Simulation summary

Task: estimate the PBEsol result for EuLiP (P63/mmc).
Answer: cell volume (6 atoms) 115.7 Å³

Task: estimate the r2SCAN result for Bi2Ca2O7 (Fd-3m).
Answer: cell volume (Z = 8) 1247 Å³

Q: What does HSE03 give for Al8Ag7Ni (Pm-3m)?
A: The cell volume (16 atoms) is 256.6 Å³.

Task: estimate the r2SCAN result for IrWB4 (Pmma).
Answer: cell volume (Z = 2) 111.6 Å³